DFT results

formula, symmetry, system, method, remark, result, experiment
orthorhombic lanthanum lutetium oxide, -, "biaxial ε∥ = -1%, (001) plane", r2SCAN, -, εs 32.3, "unstrained LaLuO3 (perovskite, Pnma): static permittivity = 22 (single crystal)"
InTi₄SiC₂, P6̄m2, -, vdW-DF2, doubtful: it includes the strain energy of another functional's geometry, formation energy from the elements -0.62 eV per atom, -
Si₂H₂Cl₄, P2₁/c, +1.5% [001] uniaxial strain, r2SCAN+rVV10, doubtful, harmonic average of the effective mass of holes over crystal directions 7.026 m0, -
fluorite-type Ga₂Pt, Fm3̄m, -, r2SCAN, -, thermal-conductivity-weighted median phonon mean free path at 300 K from r2SCAN BTE calculations 16.1 nm; relative weight of four-phonon processes in the scattering of heat-conducting phonons at 300 K (r2SCAN Boltzmann transport) 12.6 %, -